Q: What does DFT (r2SCAN) give for a Ga2PdTb(001) slab (Cmcm) (top layer Ga, then TbPd)?
A: The work function is 4.0 eV.

Q: What does r2SCAN+rVV10 give for amorphous Si23Se77 (remark: a learned potential made the glass; this method failed its lab check; its conductivities tend to be low)?
A: The kAF (T = 600 K) is 0.144 W/mK.